Computed values

cubic Rb (rubidium) (Im-3m, no. 229) by vdW-DF-cx → unit cell volume 177.9 Å³, number of atoms in the cell 2